PBE0 run on SZO in Pnma finished: calculated smallest direct gap = 6.12 eV, ρ = 5.46 g cm⁻³, energy above the convex hull of competing phases = -36 meV atom⁻¹; vs lab value: density 5.48 g/cm³
r2SCAN run on copper magnesium tin selenide in I4̄2m finished: one-dimensional r.m.s. amplitude of vibration of copper atoms at 0 K = 0.055 Å, one-dimensional r.m.s. amplitude of vibration of magnesium atoms at 0 K = 0.061 Å, one-dimensional r.m.s. amplitude of vibration of tin atoms at 0 K = 0.039 Å, one-dimensional r.m.s. amplitude of vibration of selenium atoms at 0 K = 0.044 Å
r2SCAN run on KPuO(AsO₄) in C2/c finished: NN As–O separation = 1.69 Å, NN Pu–O separation = 2.08 Å, NN K–O separation = 2.61 Å
r2SCAN+rVV10 run on TiSnS2 in P3m1 finished: interband imaginary permittivity ε″ at 0.5 eV = 28, interband imaginary permittivity ε″ at 0.75 eV = 29, interband imaginary permittivity ε″ at 1 eV = 14, interband imaginary permittivity ε″ at 1.25 eV = 15, interband imaginary permittivity ε″ at 1.5 eV = 15, interband imaginary permittivity ε″ at 2 eV = 11
r2SCAN+rVV10 run on Tl3InBr4 in I4/mmm finished: electron density-of-states effective mass = 0.62 m_0, electron effective density of states (Nc) at 300 K = 1.2e+19 cm^-3, gap to the next-higher conduction band = 0.01 eV, hole effective mass = 0.36 m_0, density-of-states mass md* for holes = 0.55 m_0, NV (300 K) = 1e+19 cm^-3
r2SCAN run on PbSn₂S₂Se in Cmc2₁ finished: CBM effective mass = 0.29 m_0
r2SCAN shifted to the HSE06 gap run on scandium(III) sulfide in R3̄c finished: refractive index at 589 nm (E ⊥ c) = 2.86, index of refraction for c-polarized light (589 nm) = 2.87
r2SCAN+U run on Mn₁₅CrO₃₂ in C2/m finished: average Bader volume per Mn atom = 6.8 Å³, average Bader volume per Cr atom = 6.9 Å³, average Bader volume per O atom = 13.1 Å³
r2SCAN run on Li2Sn in Cmcm finished: Bader partial charge averaged over Li sites = 0.85 e, Bader partial charge averaged over Sn sites = -1.70 e
r2SCAN run on Nb₅Ge₃ in I4/mcm, T = 600 K finished: 3rd-order/2nd-order force ratio in percent for thermal displacements with classical statistics = 17, four-phonon percentage of the total scattering rate of heat-carrying phonons = 8, percentage of lattice thermal conductivity from wave-like tunnelling = 5
rVV10 run on GeSeS in P2/m, at the lattice parameters of SiSeS (remark: without LO-TO splitting) finished: highest-frequency Γ mode without LO–TO splitting = 338 cm⁻¹
r2SCAN+rVV10 with HSE06 band edges run on Fm-3m Ag(111) on Cmc21 Rb2S3(010), fit 4 (remark: this method failed a lab check: a barrier's change between two metals on one substrate) finished: electron injection barrier = 0.394 eV, hole injection barrier = 2.00 eV
r2SCAN run on alpha-copper(I) tetrachloroaluminate (remark: signs depend on the cell's orientation) finished: piezoelectric strain coefficient d14 = 6.5 pC/N, piezoelectric strain coefficient d36 = 14.0 pC/N
r2SCAN+rVV10 run on CsHgI2F in P21/m finished: NN Hg–F separation = 2.12 Å, NN Hg–I separation = 2.68 Å, NN Cs–F separation = 2.83 Å
r2SCAN+rVV10 run on ZrSi₂(010) grown on In₂S₃(001) finished: shortest interfacial contact distance = 2.75 Å
r2SCAN run on Fe₁₄CoPd in I4/mmm finished: DOS near EF (about ±0.4 eV) = 0.538 states/eV per atom, spin polarization around the Fermi energy = -45.71 %, largest atomic spin magnetic moment = 2.763 Bohr magnetons
r2SCAN with HSE06 band edges run on Ca₄NiO₆ in R3̄c, Li_Ca defect, 6a site at (0, 0, 0.25) finished: no. of unpaired electrons for defect charge +1 = 0.00, no. of unpaired electrons for defect charge 0 = 1, no. of unpaired electrons for defect charge -1 = 0.00
r2SCAN run on FeCo₃ in Pm3̄m finished: rigidity modulus = 68 GPa, elastic modulus (E) = 183 GPa
r2SCAN run on VFeCo4Ga2 in R-3m finished: V 3d projected DOS at the Fermi level (states/eV per V atom) = 0.55, Fe 3d projected DOS at the Fermi level (states/eV per Fe atom) = 0.085, Co 3d projected DOS at the Fermi level (states/eV per Co atom) = 0.20, Ga 4s projected DOS at the Fermi level (states/eV per Ga atom) = 0.036, Ga 4p projected DOS at the Fermi level (states/eV per Ga atom) = 0.15
TPSSh run on CsKC8N6 in Cm finished: calculated Eg = 4.84 eV
HSE06 run on Mg3Mn3(AsO4)4 in P21/c finished: maximum absolute local magnetic moment on Mn (atomic-sphere integration) = 4.18 Bohr magnetons
r2SCAN+SOC run on Ta5Mo2 in C2/m, (001) surface, 7.2 Å film finished: DOS near EF (about ±0.2 eV) = 1.023 states/eV per atom
r2SCAN run on Ti5CN4 in R-3m finished: one-dimensional r.m.s. amplitude of vibration of titanium atoms at 0 K = 0.038 Å, one-dimensional r.m.s. amplitude of vibration of carbon atoms at 0 K = 0.049 Å, one-dimensional r.m.s. amplitude of vibration of nitrogen atoms at 0 K = 0.049 Å
r2SCAN run on MgPd₄Ag₄ in I4/mmm finished: average interband contribution to Im(ε) in the 800–2500 nm range = 17